Simulation summary

With DFT-PBEsol, we obtain for cubic Hf6ZrTiN2 in Fm-3m a polycrystalline longitudinal sound velocity of 4.836 km s⁻¹, a speed of sound (shear waves, polycrystal) of 2.743 km s⁻¹ and a Debye temperature ΘD from the average sound velocity of 350.0 K.